DFT results

HSE run on S₄V₃ in C2/m finished: electron mass in the lightest direction = 0.35 m_e, electron mass in the heaviest direction = 1.7 m_e, electron density of states mass = 1.4 m_e, effective density of conduction states at 300 K = 4e+19 per cm³, hole mass = 0.42 m_e, hole mass in the lightest direction = 0.19 m_e
HSE06 + SOC run on CuPS in Pnma finished: electron mass in the lightest direction = 0.16 m_e, electron mass in the heaviest direction = 3.3 m_e, electron density of states mass = 1.8 m_e, effective density of conduction states at 300 K = 6e+19 per cm³, hole mass = 0.40 m_e, hole mass in the lightest direction = 0.20 m_e